First-principles data

We ran r2SCAN+rVV10 on RbIBr3 (space group Pmmn) and found that its E_above_hull is 61 meV per atom, its cohesive energy Ec is 2.17 eV atom⁻¹, its Fermi-level density of states is 0.10 per eV per atom, its bare linear specific-heat coefficient γb is 1.15 mJ/(mol K²), its density ρ is 4.12 g/cm3 and its DFT+SOC formation energy is -0.821 eV atom⁻¹.

We ran r²SCAN on Ba6PdAg2N (space group P21/c) and found that its E_above_hull is 69 meV per atom, its cohesive energy Ec is 3.04 eV atom⁻¹, its Fermi-level density of states is 0.71 per eV per atom, its bare linear specific-heat coefficient γb is 16.7 mJ/(mol K²) and its density ρ is 5.20 g/cm3.